Simulation summary

Crystal, Space group, Case, Method, Least direct gap by G0W0 from HSE06 [eV], Excess of the least direct gap over the band gap by G0W0 from HSE06 [eV]
GeSiHI, "P3m1, no. 156", start: HSE06, G₀W₀@HSE06, 2.33, 0.00